Calculated properties

We ran r2SCAN on rhombohedral rubidium holmium oxide RbHoO₂ [R3̄m] (300 K) and found that its median free path ℓ of the phonons that carry heat is 20 nm, its median group velocity of heat-carrying phonons is 2.4 km s⁻¹ and its τ_median of heat-conducting phonons is 9.0 ps. We ran r2SCAN+rVV10 on monoclinic I4 In1 Sb1 [C2/m] and found that its distance to the convex hull is 130 meV atom⁻¹, its E_coh per atom is 2.24 eV atom⁻¹, its ρ_calc is 4.94 g/cm3 and its formation enthalpy with spin-orbit coupling is -0.345 eV atom⁻¹. When Lu3AlO6 [Cmc21] is calculated with HSE06, the cell parameter a is 8.687 Å, the unit-cell parameter b is 10.87 Å, the c-axis length is 5.284 Å, the ρ_calc is 8.627 g/cm3, the average nearest-neighbour interatomic distance is 1.966 Å and the shortest Lu–neighbor distance in the first coordination shell is 2.152 Å. When tetradymite-type Hf₂PTe₂ is calculated with PBEsol + spin-orbit coupling, the phonon energy at which the cumulative resistivity at 77 K reaches 50% of its total is 11 meV. When triclinic C₁₄H₁₄Br₂N₆O [P1̄] is calculated with HSE06, the calculated bandgap energy is 3.8 eV. We ran r2SCAN+rVV10 on the (106) surface of β-TeO2 [Pbca] (ending in 0.5 O (out of TeO) over Te0.5O0.5 (out of TeO2), half a plane of O, 0.5 O (out of TeO2), 0.5 Te (out of TeO), half a plane of TeO, half a plane of TeO2, half a plane of O, half a plane of O, half a plane of TeO2, half a plane of TeO, Te0.5O (out of TeO), TeO1.5 (out of TeO2), O, half a plane of O, Te0.5O1.5 (out of TeO2), TeO0.5 (out of TeO) and TeO, from the bulk band edges) and found that its surface electron affinity χ is 3.6 eV. We ran r2SCAN on SnGeSe4 [C2] (-3% uniaxial strain along [100], other dimensions held) and found that its lowest ω_opt(Γ) (< 0 if imaginary) is 50.63 cm⁻¹. When Li_Cd in orthorhombic magnesium cadmium sulfide Mg₂CdS₃ [Fdd2] is calculated with r2SCAN with HSE06 band edges, the (0/−) thermodynamic transition level above the valence band edge is 1.04 eV and the (0/−) thermodynamic transition level below the conduction band edge is 2.53 eV.